Calculated properties

Formula & Symmetry & Method & Result \\
\hline
ordered TaAs0.5P0.5 & Cm & r2SCAN & cell volume 265.0 Å³; number of atoms in the cell 16 \\
YAg2Au2In & Imm2 & PET-OMat-S (machine-learned potential) & unit cell volume 247.0 Å³; number of atoms in the cell 12 \\
MnBiAsO & P4/nmm & r2SCAN+rVV10 & volume of the conventional unit cell (Z = 2) 143.5 Å³; volume per atom 17.94 Å³ \\
VNi4Ge & C2/m & r2SCAN & cell volume 134.8 Å³; number of atoms in the cell 12 \\